formula & space group & functional & result \\
\hline
Sr2Ni3O5 & Immm & DFT (PBEsol) & density of states within about 0.2 eV of the Fermi level 0.615 states/eV per atom; spin polarisation near the Fermi level -30.46 %; largest spin moment on one atom 1.094 μB \\
AuTe₂Cl & Cmcm, #63 & r²SCAN+rVV10 & interband ε2 (3 eV) 9.9; interband ε2 (5 eV) 6.9 \\
TiRh6Ir & Fm-3m & r2SCAN meta-GGA & permittivity at 633 nm (ε1) -28; permittivity at 633 nm (ε2) 36 \\
titanium cobalt boride TiCoB & P-62m & r2SCAN meta-GGA & reflectance (450 nm) 56 %; reflectance (550 nm) 54 %; reflectance (633 nm) 52 %; reflectance (650 nm) 52 % \\